PtS2 (platinum disulfide) in Fd-3m, No. 227 was studied in r2SCAN meta-GGA, where its wavenumber of the lowest-lying optical phonon at the Brillouin zone centre (negative if imaginary) equals 94.09 cm-1, its directionally averaged linear coefficient of thermal expansion (CTE) at 300 K equals 4.247 ppm/°C, its Grüneisen parameter at 300 K equals 0.439, its C_P(T = 300 K) equals 65.64 J/(mol K) and its entropy at 298.15 K equals 75.30 J/(mol K). In experiments on PtS2 (Cd(OH)2 type, P-3m1), the linear thermal expansion coefficient is 37 10⁻⁶/K (powder, along c, 293 to 523 K, high-temperature X-ray diffraction). In experiments on PtS2 (P-3m1), the heat capacity is 15.75 cal/(mol K) (298 K) and the standard entropy is 74.73 J/(mol K) (298 K).
Mo2O3 (molybdenum(III) oxide) in R-3c, No. 167 was studied in PBEsol+DMFT, where its linear specific heat coefficient γ equals 1.220 mJ/(mol K²).